Computed values

NbW$_2$Sb in P4$_2$/mmc / PBEsol / lowest optical phonon at the zone centre (negative if imaginary) 84.81 cm⁻¹ / resistivity from phonons at 300 K (in the basal plane) 19.68 μΩ cm / resistivity from phonons at 300 K (along c) 20.34 μΩ cm / electron-phonon coupling constant λ 0.521 / electrons' mean free path at 300 K 5.348 nm
Cs4Au2PAs in Amm2 / r²SCAN / lowest optical phonon at the zone centre (negative if imaginary) 30.49 cm⁻¹
FeRh4Si2 in R-3m / PET-OMat-S (machine-learned potential) / lowest optical phonon at the zone centre (negative if imaginary) 135.7 cm⁻¹
Ca2MgSe3 in P-3m1 / PET-OMAD-S (machine-learned potential) / lowest optical phonon at the zone centre (negative if imaginary) 89.92 cm⁻¹ / mean lattice thermal conductivity at 300 K 6.401 W/(m K) / lattice thermal conductivity across the c axis at 300 K 6.134 W/(m K) / lattice thermal conductivity along the c axis at 300 K 6.935 W/(m K) / mean lattice thermal conductivity at 300 K with a single isotope of each element 6.671 W/(m K)
PtTe in R-3m, -1.2% uniaxial strain along [1-100] / rev-vdW-DF2 / lowest optical phonon at the zone centre (negative if imaginary) 88.43 cm⁻¹
CuRu$_4$Nb$_3$ in I4/mmm / HSE06 / lowest optical phonon at the zone centre (negative if imaginary) 107.6 cm⁻¹
ordered Ba$_{0.5}$Sr$_{1.5}$MgAs$_2$ in Cm, constrained to the BaSr$_3$Mg$_2$P$_4$ lattice / r²SCAN / lowest optical phonon at the zone centre (negative if imaginary) 68.12 cm⁻¹ / mean electronic relative permittivity 7.697 / long-wavelength refractive index (mean over directions) 2.774
TiYSi in P4/nmm / HSE06 / lowest optical phonon at the zone centre (negative if imaginary) 137.0 cm⁻¹
TcRbF$_6$ in Fm$\bar{3}$m, +3% (110) biaxial strain, out-of-plane dimension fixed / PBEsol / lowest optical phonon at the zone centre (negative if imaginary) 29.66 cm⁻¹
Pt$_2$NbS$_3$Se$_3$ in Cm / rVV10 / lowest optical phonon at the zone centre (negative if imaginary) 62.35 cm⁻¹
PbZnSnS3 in P3m1 / PBEsol / lowest optical phonon at the zone centre (negative if imaginary) 43.14 cm⁻¹
Zn$_2$ZrCd in P4/mmm / SOGGA / lowest optical phonon at the zone centre (negative if imaginary) 97.26 cm⁻¹
ZnRh$_2$Hf in Fm$\bar{3}$m / HSE06 / lowest optical phonon at the zone centre (negative if imaginary) 168.1 cm⁻¹
Ti2MoAl5 in Pmmm / MACE-MPA-0 (machine-learned potential) / lowest optical phonon at the zone centre (negative if imaginary) 148.6 cm⁻¹
Cd8S6TeSe in Pm, on the lattice of Hg8S6TeSe / Stillinger-Weber (force field) / lowest optical phonon at the zone centre (negative if imaginary) 78.30 cm⁻¹
NbPb$_2$O$_4$ in I4/mmm / SevenNet-0 (machine-learned potential) / lowest optical phonon at the zone centre (negative if imaginary) -96.17 cm⁻¹
IrMgSb in F$\bar{4}$3m / PET-OMat-S (machine-learned potential) / lowest optical phonon at the zone centre (negative if imaginary) 152.3 cm⁻¹
ZnHg$_2$Be$_2$S$_5$ in I$\bar{4}$m2, -1.2% [110] uniaxial strain / PBEsol / lowest optical phonon at the zone centre (negative if imaginary) 23.55 cm⁻¹
AgNaH$_3$ in I4/mmm / PET-OMat-S (machine-learned potential) / lowest optical phonon at the zone centre (negative if imaginary) 132.9 cm⁻¹
rhombohedral GeTe, 0.5 GPa / r²SCAN / lowest optical phonon at the zone centre (negative if imaginary) 102.5 cm⁻¹ / mean lattice thermal conductivity at 300 K 3.637 W/(m K) / lattice thermal conductivity along the c axis at 300 K 2.248 W/(m K) / mean lattice thermal conductivity at 300 K with a single isotope of each element 3.745 W/(m K); vs experiment: GeTe (R3m) at ambient pressure: thermal conductivity 2.04 W/(m K) (lattice part), thermal conductivity 8 W/(m K) (300 K)
SrNa$_2$SiO$_4$ in I$\bar{4}$2m / SOGGA11 (remark: doubtful: it relaxed to a cell whose proportions differ from the given one's by over 8%) / lowest optical phonon at the zone centre (negative if imaginary) 71.79 cm⁻¹
W$_4$Ta$_2$Ti in C2/m / PET-OMAD-S (machine-learned potential) / lowest optical phonon at the zone centre (negative if imaginary) 100.2 cm⁻¹
GaPtCoTi in I$\bar{4}$m2, 4 GPa / HSE06 / lowest optical phonon at the zone centre (negative if imaginary) 148.7 cm⁻¹
ordered PSeBr$_{0.75}$Cl$_{0.25}$ in Cm / rVV10 / lowest optical phonon at the zone centre (negative if imaginary) 23.24 cm⁻¹
ZnPd$_2$Zr$_3$ in P4mm / MACE-MPA-0 (machine-learned potential) / lowest optical phonon at the zone centre (negative if imaginary) 68.66 cm⁻¹
ZnAg$_2$SiO$_4$ in Pc, -1% [001] uniaxial strain / HSE06 / lowest optical phonon at the zone centre (negative if imaginary) 46.15 cm⁻¹
tetragonal MoSrO$_4$ / LDA+U / lowest optical phonon at the zone centre (negative if imaginary) 86.58 cm⁻¹ / mean electronic relative permittivity 3.892 / long-wavelength refractive index (mean over directions) 1.973 / birefringence (extraordinary less ordinary index) 0.013; vs experiment: refractive index 1.94 (scheelite, single crystal)
Co$_2$Se$_3$ in P2$_1$/m / MACE-MPA-0 (machine-learned potential) / lowest optical phonon at the zone centre (negative if imaginary) 78.76 cm⁻¹
ZnPb$_2$I$_6$ in P$\bar{3}$1m / rev-vdW-DF2 / lowest optical phonon at the zone centre (negative if imaginary) 15.05 cm⁻¹
SiS$_2$ in Pna2$_1$, +1.5% (001) biaxial strain, out-of-plane dimension fixed / HSE06 / lowest optical phonon at the zone centre (negative if imaginary) 87.31 cm⁻¹
Cd7S2Te5 in R3m / PET-MAD-S 1.6 (machine-learned potential) / lowest optical phonon at the zone centre (negative if imaginary) 16.15 cm⁻¹ / mean lattice thermal conductivity at 300 K 2.751 W/(m K) / lattice thermal conductivity across the c axis at 300 K 2.739 W/(m K) / lattice thermal conductivity along the c axis at 300 K 2.775 W/(m K) / mean lattice thermal conductivity at 300 K with a single isotope of each element 2.782 W/(m K)
BaBi2O4 in C2/m, +2.4% biaxial strain in the (100) plane, other dimensions held / r2SCAN+D3(BJ) / lowest optical phonon at the zone centre (negative if imaginary) 35.08 cm⁻¹